[r2SCAN] Lu2ReC2 (Pnma): ⟨q_Bader⟩(Lu) = 1.71 e, ⟨q_Bader⟩(Re) = 0.05 e, ⟨q_Bader⟩(C) = -1.73 e
[r2SCAN+SOC] BaZnInGa2 (Imm2): density of electronic states g(E) within roughly 0.2 eV on either side of the Fermi level = 0.347 states/eV per atom
[r2SCAN] thallium copper carbonate (P21/c): net magnetization = 0.0 μ_B/atom
[r2SCAN+rVV10 with HSE06 band edges] TaN(11-20) [P-62m]/cubic ScNiBi(100) interface (remark: this method failed a lab check: a barrier's change between two metals on one substrate): Ec − EF at the interface = 0.37 eV
[r2SCAN] Sc2IrGa3 (P63/mmc): EFG Vzz (Sc) = 0.82 ×10²¹ V/m², (Vxx − Vyy)/Vzz at the Sc site = 0.00, absolute value of eQV_zz/h at the scandium nucleus = 4.37 MHz, highest pure quadrupole resonance frequency of scandium = 0.936 MHz, EFG Vzz (Ga) = -6.75 ×10²¹ V/m², (Vxx − Vyy)/Vzz at the Ga site = 0.14
[DD-RSH-CAM] bismuth(III) telluride (C2/m), native bismuth interstitial (Bi_i) (remark: further charges may be stable; From another starting structure this defect rearranged the whole cell, so a lower form exists, its energies are upper limits, and its levels may be wrong): (3+/+) thermodynamic transition level above the valence band edge = 0.38 eV, (3+/+) thermodynamic transition level below the conduction band edge = 0.04 eV, (+/0) thermodynamic transition level above the valence band edge = 0.41 eV, (+/0) thermodynamic transition level below the conduction band edge = 0.00 eV
[PBEsol] NaYRuH6 (F-43m): minimum optical phonon frequency ω_min at the Γ point (imaginary modes negative) = 174.4 cm^-1, relative permittivity εr (electronic contribution, averaged over directions) = 5.539, n_avg (long-wavelength limit, mean over directions) = 2.353, birefringence (ne − no) = 0.000
[r2SCAN] ZrCu5Al7 (Imm2): unscreened free-electron (Drude) plasma energy = 4.19 eV, smallest principal Drude plasma energy ħω_p = 3.57 eV, lowest plasmon energy = 16.66 eV, total solar absorptance of an opaque surface = 38 %, visible light transmission (VLT) through a 10 nm film = 15 %, spectral width of the indefinite-permittivity range = 0.00 eV
[HSE06] Ba4MgSi2N6 (Fddd), interstitial H: (+/−) thermodynamic transition level above the valence band edge = 1.48 eV, (+/−) thermodynamic transition level below the conduction band edge = 1.07 eV
[r2SCAN with spin–orbit coupling] CaTi4O9 (P4/n), electron carriers: thermopower at room temperature for a doping level of 1e+18 cm⁻³ = -620 μV K⁻¹, thermopower at room temperature for a doping level of 1e+19 cm⁻³ = -422 μV K⁻¹, thermopower at room temperature for a doping level of 1e+20 cm⁻³ = -227 μV K⁻¹, thermopower at room temperature for a doping level of 1e+21 cm⁻³ = -55 μV K⁻¹
[r2SCAN] lanarkite (dilead oxide sulfate): elastic modulus c11 = 94.1 GPa, elastic modulus c12 = 34.5 GPa, elastic modulus c13 = 27.1 GPa, elastic modulus c22 = 80.5 GPa, elastic modulus c23 = 20.2 GPa, elastic modulus c33 = 73.3 GPa
[r2SCAN with spin–orbit coupling] CsLuCdTe3 (Cmcm): intrinsic S at 900 K = -89 μV K⁻¹